Calculated properties

| formula | space group | functional | result |
|---|---|---|---|
| MnS$_{4}$ | P1 | PBE | total spin moment 0.00 μB per formula unit |
| ZnSn$_{2}$Cl$_{6}$ | C2 | r2SCAN+rVV10 | total magnetic moment 0.00 μB per formula unit |